DFT results

[PBEsol] CrV3P4 (Pm, No. 6): volume of the unit cell (8 atoms) = 101.0 Å³
[r2SCAN+U] CaCo2O4 (I4_1/a, No. 88): volume of the unit cell = 309.4 Å³, number of formula units Z = 4
[PBEsol] Li3LaBi2 (P-3m1): volume of the unit cell (Z = 1) = 142.1 Å³, volume per atom = 23.68 Å³
[r2SCAN+D3(BJ)] NaIBr2 (P63/mmc): volume of the unit cell (Z = 2) = 285.5 Å³
[PBE+D3(BJ)] Al2SeS (R3m, No. 160): volume of the unit cell (hexagonal axes) = 274.9 Å³, number of formula units Z = 3
[MS-PBEl] Sr3CaS3O (Amm2, No. 38): volume of the unit cell (Z = 2) = 410.6 Å³, volume per atom = 25.67 Å³
[r2SCAN+U] RbCoVO4 (P63): volume of the unit cell (14 atoms) = 242.6 Å³
[r2SCAN] Y5AgAlBi (Fmmm, No. 69): volume of the unit cell (64 atoms) = 1769 Å³, volume per atom = 27.64 Å³
[r2SCAN+U] Co8O2(AsO6)(AsO4)2 (P-1): volume of the unit cell (27 atoms) = 291.3 Å³
[r2SCAN] ScPd4Au4 (I4/mmm, No. 139): volume of the unit cell (18 atoms) = 294.8 Å³, volume per atom = 16.38 Å³
[AM05] TaAg (Cmmm): volume of the unit cell (Z = 2) = 68.25 Å³, volume per atom = 17.06 Å³
[PBEsol] CoFe (P2/c, No. 13): volume of the unit cell (8 atoms) = 87.37 Å³
[r2SCAN+rVV10] AcBiBr (Cmcm, No. 63): volume of the unit cell (Z = 4) = 430.3 Å³
[rVV10] Zr2VZn (P4/mmm, No. 123): volume of the unit cell = 74.93 Å³, number of formula units Z = 1
[r2SCAN] Mg2Ni10AsP3 (C2, No. 5): volume of the unit cell (32 atoms) = 395.3 Å³
[PBEsol] trigonal BaSi2 (P-3m1, No. 164): volume of the unit cell = 73.90 Å³, number of formula units Z = 1